| formula | symmetry | case | functional | remark | result |
|---|---|---|---|---|---|
| rhombohedral SrPtBr6 | R-3m | - | TASK | - | hole effective mass (harmonic mean over directions) 1.968 m₀ |
| tetragonal AgGaAl4S8 | P-42m | - | r2SCAN | - | cell volume per atom 21.7 Å³ per atom |
| monoclinic ScAs3O9 | Cc | - | r2SCAN | - | single-crystal elastic constant C44 30.1 GPa; single-crystal elastic constant C55 28.0 GPa; single-crystal elastic constant C66 40.8 GPa; single-crystal elastic constant C15 -11.4 GPa; single-crystal elastic constant C25 -2.3 GPa; single-crystal elastic constant C35 -2.8 GPa |
| NiAs-type platinum monobismuthide | - | dilute Cu dopant | r2SCAN | it replaces Pt | solution energy referenced to the solute chemical potential at saturation 0.58 eV; ΔV on adding the solute -2.9 Å³ per solute atom |
| tetragonal LuFeC2 | P4/nmm | - | HSE06 | doubtful: it includes the strain energy of another functional's geometry | ΔHf -0.05 eV atom⁻¹ |
| La3N2 | P-3m1 | - | r²SCAN+rVV10 | - | ρλ product along the least favorable axis 30.1 ×10⁻¹⁶ Ω m²; spin polarization P of the electric current -7 % |
| monoclinic K2NaPbF6 | P21/c | - | r2SCAN | - | ΔHf -2.70 eV atom⁻¹ |
| monoclinic CaMg3Se4 | Cm | -1.2% axial strain in the [010] direction | PBEsol | - | cell volume per atom 28.0 Å³ per atom |
| rhombohedral FrRa2Ni2F9 | R3m | - | HSE06 | - | calculated smallest valence-to-conduction band separation at the same k-point 6.35 eV; calculated E_gap with SO coupling 6.07 eV |
| Sc4Pt2AuAg | R-3m | (11-20) surface, 11.7 Å film | r²SCAN+SOC | doubtful: it includes the strain energy of another functional's geometry | surface energy γ 1.24 J/m2 |
| ScMnNi4 | F-43m | - | r2SCAN | - | ΔHf -0.38 eV atom⁻¹ |
| triclinic Ca3At4I2 | P-1 | - | PET-MAD-S 1.6+D3(BJ) (machine-learned potential) | - | Hill-averaged shear modulus GH 7.34 GPa; polycrystalline Young's modulus (Hill) 18.50 GPa; highest phonon frequency at q = 0 for the cell used in the calculation 190.3 1/cm; ΔH_mix relative to CaAt2 (P-3m1) and CaI2 (P-3m1) 26.34 meV/atom; Poisson's ratio (Voigt–Reuss–Hill average) 0.261 |
| orthorhombic LaFe2GeC | Cmcm | - | r2SCAN | - | NN Fe–C separation 1.85 angstrom; NN Fe–Ge separation 2.53 angstrom; NN La–C separation 2.73 angstrom |
| tetragonal AgZnGaTe3 | P-4 | - | DD-r²SCANH with spin-orbit coupling | - | calculated Eg 1.07 eV |
| tetragonal Ca4BiSe2I | I4/mmm | - | PBEsol | doubtful | static dielectric constant κ 17.4 |
| monoclinic K2Cu2CrTe4 | C2/m | - | r²SCAN+rVV10 | - | density of states at the Fermi energy including spin-orbit interaction 0.28 per eV per atom |